Calculated properties

At the r2SCAN level, Sr$_{5}$Zn$_{6}$ [Cmmm, no. 65] shows an electrical resistivity of a square nanowire 8 nm wide at room temperature (r2SCAN, with any SOC correction) of 35.5 micro-ohm cm, a Drude relaxation time at room temperature (r2SCAN, with any spin-orbit correction) of 8.0 fs, an electrical resistivity due to phonon scattering at 77 K in the Ziman approximation, using r2SCAN with any correction for spin-orbit interaction of 8.91 micro-ohm cm, a bare plasma frequency from the r2SCAN functional, after any correction for spin-orbit effects of 3.81 eV, a relative increase in electron-phonon resistivity with temperature at room temperature in r²SCAN (spin-orbit correction included, if any) of 0.343 % per K and a resistivity anisotropy ρ$_{max}$/ρ$_{min}$ of 3.50.